DFT results

| crystal | symmetry | functional | result |
|---|---|---|---|
| Ni2In-type CaH2 | P63/mmc | r²SCAN | hole mass (in the ab plane) 0.19 m_e; hole mass (along c) 2.8 m_e |
| C13H9BF2N2S | Cc | r2SCAN+rVV10 | hole mass (along b) 4.2 m_e; hole mass (along c) 13 m_e |
| ordered Na1.5Li0.5ThTe3 | C2/m | r2SCAN+rVV10 | hole mass (at 8° from [101]) 0.94 m_e; hole mass (along b) 1.6 m_e; hole mass (at 9° from [10−1]) 1.7 m_e |
| C10H8BrN3O2 | P-1 | r2SCAN+rVV10 | hole mass (along [110]) 3.5 m_e; hole mass (along [1−10]) 4.7 m_e |
| Mn3O2F4 | P-1 | r2SCAN+U | hole mass (at 21° from [110]) 1.5 m_e; hole mass (at 23° from [1−11]) 3.9 m_e; hole mass (at 3° from [10−1]) 20 m_e |
| CuAlSe2 | P4_2/m | r2SCAN+rVV10 | hole mass (in the ab plane) 1.5 m_e; hole mass (along c) 0.63 m_e |
| LaAl3H12 | R-3m | r²SCAN | hole mass (in the ab plane) 1.5 m_e; hole mass (along c) 0.84 m_e |
| RaAu2O4 | I4_1/a | r²SCAN | hole mass (in the ab plane) 4.6 m_e; hole mass (along c) 3.8 m_e |
| RbBa2PaS5 | Immm | r2SCAN+rVV10 | hole mass (along b) 0.56 m_e; hole mass (along a) 9.1 m_e; hole mass (along c) 11 m_e |
| brownmillerite Sr2In2O5 | Ima2 | r²SCAN | hole mass (along c) 0.41 m_e; hole mass (along b) 0.67 m_e |
| Cs2KPu3O12 | R-3m | r²SCAN | hole mass (in the ab plane) 6.2 m_e; hole mass (along c) 13 m_e |
| Fr3WF8 | I-42m | r2SCAN+U | hole mass (in the ab plane) 16 m_e |
| CsH2ICl8 | P-1 | r2SCAN+rVV10 | hole mass (at 11° from the normal to the ab plane) 3.3 m_e; hole mass (at 9° from a) 5.2 m_e; hole mass (at 10° from the normal to the ac plane) 13 m_e |
| Rb2AgSbS4 | P2_1/c | r2SCAN+rVV10 | hole mass (at 23° from the normal to the bc plane) 1.7 m_e; hole mass (along b) 3.5 m_e; hole mass (at 3° from [10−1]) 6.3 m_e |
| Sr2SnIrO6 | P2_1/c | r²SCAN | hole mass (along c) 2.2 m_e; hole mass (along b) 2.8 m_e; hole mass (normal to the bc plane) 39 m_e |
| Nd2HgO4 | C2/m | r²SCAN | hole mass (at 3° from a) 2.9 m_e; hole mass (along b) 4.9 m_e; hole mass (at 3° from the normal to the ab plane) 9.5 m_e |
| C6H12N2O4 | P2_1 | r2SCAN+rVV10 | hole mass (along b) 7.4 m_e; hole mass (at 8° from the normal to the ab plane) 11 m_e; hole mass (at 8° from a) 45 m_e |
| K3CrO4 | Fmm2 | r2SCAN+U | hole mass (along b) 9.2 m_e; hole mass (along a) 13 m_e; hole mass (along c) 20 m_e |
| C6H4CuN4O2 | P2_1/c | r2SCAN+rVV10 | hole mass (at 4° from c) 22 m_e |
| Be2PH | Pm | r²SCAN | hole mass (at 5° from [101]) 0.38 m_e; hole mass (along b) 0.58 m_e; hole mass (at 9° from [10−1]) 1.5 m_e |
| C12H9NO4S2 | P-1 | r2SCAN+rVV10 | hole mass (along [1−1−1]) 1.3 m_e; hole mass (at 27° from [111]) 5.5 m_e |
| C13H12AlCl3N2 | P-1 | r2SCAN+rVV10 | hole mass (at 5° from a) 10 m_e; hole mass (at 7° from the normal to the ac plane) 25 m_e |
| SrLaAgTe2S | Cmcm | r2SCAN+rVV10 | hole mass (along a) 0.62 m_e; hole mass (along c) 0.86 m_e; hole mass (along b) 0.91 m_e |
| Na2HfSi2O7 | P-1 | r²SCAN | hole mass (at 20° from the normal to the ab plane) 2.3 m_e; hole mass (at 10° from a) 3.1 m_e; hole mass (at 18° from b) 15 m_e |